First-principles data

r²SCAN predicts that the Ba-Mg compound BaMg5 in F-43m, No. 216 has a distance to the convex hull of 88 meV per atom, a cohesive energy of 1.75 eV/atom, an electronic DOS g(E_F) of 0.63 per eV per atom, a band-structure Sommerfeld coefficient γ_band of 8.88 mJ/(mol K²) and a crystal density of 2.50 g/cm³.
r²SCAN gives the W-Cr compound W8Cr in I4/mmm, No. 139 a distance to the convex hull of 69 meV per atom, a cohesive energy of 7.40 eV/atom, an electronic DOS g(E_F) of 0.39 per eV per atom, a band-structure Sommerfeld coefficient γ_band of 8.28 mJ/(mol K²), a crystal density of 18.16 g/cm³ and a formation energy with SOC of 0.074 eV/atom.